Simulation summary

Q: What does DFT (r2SCAN) give for Gd2Ni12As7 (space group P-6)?
A: The logarithmic derivative of the magnetic moment with respect to volume is 0.02 and the bulk modulus is 157 GPa.

Q: What does DFT (r2SCAN) give for Sr2Cu2O5 (space group Ima2)?
A: The logarithmic derivative of the magnetic moment with respect to volume is 4.72 and the bulk modulus is 106 GPa.